CuMoO4-III
functional: r²SCAN+U
remark: without LO-TO splitting
top zone-centre optical mode: 890 1/cm

MgZnTe2 (R3m)
functional: r²SCAN+rVV10 and r²SCAN
elastic stiffness C11: 71.4 GPa
elastic stiffness C12: 31.3 GPa
elastic stiffness C13: 28.1 GPa
elastic stiffness C33: 80.4 GPa
elastic stiffness C44: 14.2 GPa
elastic stiffness C14: -5.7 GPa

ErCr4Al8 (I4/mmm)
functional: r²SCAN
mean atomic volume: 16 Å³/atom

Ba6Mg23 (Fm-3m)
functional: r²SCAN
net magnetic moment μ: 0.0 μB/atom